First-principles data

compound; space group; system; theory; remark; energy of defect formation with the Fermi level at the gap centre [eV]
orthorhombic Be2CdSe3; #43; aluminum substituting for beryllium (Al_Be), 8a site (0, 0, 0.5), most favorable growth conditions for the defect; r²SCAN with HSE06 band edges; -; 0.11
monoclinic HgMg2Te3; #9; lithium substituting for mercury (Li_Hg), at the allowed chemical potentials that minimize its formation energy; r²SCAN+rVV10 with HSE06 band edges; -; 0.24
β-lead tellurite; -; lead vacancy (V_Pb), at the allowed chemical potentials that minimize its formation energy; r²SCAN with HSE06 band edges; further charges may be stable; 1.66
cubic boron nitride; #216; nitrogen self-interstitial (N_i), at the allowed chemical potentials that minimize its formation energy; r²SCAN with HSE06 band edges; -; 9.90
Rb2Mg5As4; Cmcm; Rb vacancy, in the growth that favours it most; r²SCAN+rVV10 with HSE06 band edges; further charges may be stable; 0.62
orthorhombic LaO9Sb3; #63; chlorine substituting for oxygen (Cl_O), 8f position, fractional coordinates 0, 0.16, 0.62, synthesis conditions most favouring the defect; r²SCAN with HSE06 band edges; further charges may be stable; 0.76
orthorhombic Ba2Nb2O7; #36; barium vacancy (V_Ba), 4a site (0, 0.05, 0), most favorable growth conditions for the defect; r²SCAN with HSE06 band edges; -; 1.33
tetragonal CZTS; #82; zinc vacancy (V_Zn), at the allowed chemical potentials that minimize its formation energy; r²SCAN with HSE06 band edges; further charges may be stable; 1.32
orthorhombic thallium formate; #52; hydrogen vacancy (V_H), chemical potentials set by the host's decomposition products; r²SCAN with HSE06 band edges; -; 0.90
wurtsalt N2ZnZr; -; zinc vacancy (V_Zn), chemical potentials set by the host's decomposition products; r²SCAN with HSE06 band edges; -; 1.73
ZnTi(BO3)2; P21/c; F on O's site, site 4e at 0.06 0.67 0.9, in the growth that favours it most; r²SCAN with HSE06 band edges; further charges may be stable; -0.64
orthorhombic Mg2S2SeZn; #36; nitrogen substituting for selenium (N_Se), at the allowed chemical potentials that minimize its formation energy; r²SCAN with HSE06 band edges; further charges may be stable; 1.91
monoclinic P2S6Sr2; #14; nitrogen substituting for sulfur (N_S), at (0.09, 0.2, 0.94), Wyckoff 4e, for the growth condition that minimizes the defect's E_f; r²SCAN with HSE06 band edges; -; 1.65
monoclinic Cu6S8Se4Sn3Zn3; #8; aluminum substituting for tin (Al_Sn), 2a site (0.33, 0, 0.17), most favorable growth conditions for the defect; r²SCAN with HSE06 band edges; -; 0.37
BaYAgSe3; Cmcm; Fe on Y's site, in the growth that favours it most; r²SCAN+rVV10 with HSE06 band edges; -; 1.05
rhombohedral Cu3STe3V; #160; nitrogen substituting for tellurium (N_Te), at the allowed chemical potentials that minimize its formation energy; r²SCAN with HSE06 band edges; further charges may be stable; 1.99
orthorhombic GaNO2Zn2; #36; nickel substituting for zinc (Ni_Zn), chemical potentials set by the host's decomposition products; r²SCAN with HSE06 band edges; further charges may be stable; 2.74
MgHg2CdTe4; I-42m; F on Te's site, in the growth that favours it most; r²SCAN+rVV10 with HSE06 band edges; -; 1.80
Pb3GeO5; P21; interstitial Ge, in the growth that favours it most; r²SCAN with HSE06 band edges; further charges may be stable; 1.93
Al2SbAs; I-42d; O on Sb's site, in the growth that favours it most; r²SCAN+rVV10 with HSE06 band edges; further charges may be stable; 3.43
Ta2Pd3Se8; Pbam; Se vacancy, site 4h at 0.07 0.38 0.5, in the growth that favours it most; r²SCAN with HSE06 band edges; further charges may be stable; 1.33
geikielite (magnesium titanate); #148; nickel substituting for magnesium (Ni_Mg), at the allowed chemical potentials that minimize its formation energy; r²SCAN with HSE06 band edges; further charges may be stable; 0.07
monoclinic Ga3InO6; #8; hydrogen at an interstitial site (H_i), at the allowed chemical potentials that minimize its formation energy; r²SCAN with HSE06 band edges; The perfect crystal gains by a distortion that a defect or a carrier set off in another calculation, so it is probably unstable at 0 K, and these numbers are for the undistorted form; -0.47
Pt2SnS6; C2/m; Sm on Pt's site, in the growth that favours it most; r²SCAN+rVV10 with HSE06 band edges; further charges may be stable; 1.91
lime (CaO); -; calcium vacancy (V_Ca), at the allowed chemical potentials that minimize its formation energy; r²SCAN with HSE06 band edges; -; 0.71
Ruddlesden-Popper Sr2HfO4; I4/mmm; interstitial O, in the growth that favours it most; r²SCAN with HSE06 band edges; "further charges may be stable; The perfect crystal gains by a distortion that a defect or a carrier set off in another calculation, so it is probably unstable at 0 K, and these numbers are for the undistorted form"; 0.46
tri-α-PbO2-type zinc tantalate; -; fluorine substituting for oxygen (F_O), 8d (0.22, 0.46, 0.57), at the defect's most favourable chemical potentials; r²SCAN with HSE06 band edges; -; -1.03
tetragonal AlCu2InTe4; #121; indium antisite on the aluminum site (In_Al), at the allowed chemical potentials that minimize its formation energy; r²SCAN+rVV10 with HSE06 band edges; -; 0.06
monoclinic Ca2P2S6; #14; nitrogen substituting for sulfur (N_S), at (0.08, 0.19, 0.93), Wyckoff 4e, for the growth condition that minimizes the defect's E_f; r²SCAN with HSE06 band edges; -; 1.60
YPSe3S; P-1; N on Se's site, site 2i at 0.12 0.53 0.77, in the growth that favours it most; r²SCAN+rVV10 with HSE06 band edges; -; 1.37
1T-zirconium disulfide; -; chlorine substituting for sulfur (Cl_S), at the allowed chemical potentials that minimize its formation energy; r²SCAN+rVV10 with HSE06 band edges; further charges may be stable; -0.33
chalcopyrite-type CuN2P; -; carbon substituting for nitrogen (C_N), chemical potentials set by the host's decomposition products; r²SCAN with HSE06 band edges; -; 1.77